Simulation summary

rMS-RPBEl run on Ba7 Bi3 O2 (I4/mmm) (remark: doubtful: it includes the strain energy of another functional's geometry) finished: enthalpy of formation = -1.45 eV/atom
r2SCAN run on Ti2 W1 (I4/mmm) finished: enthalpy of formation = 0.06 eV/atom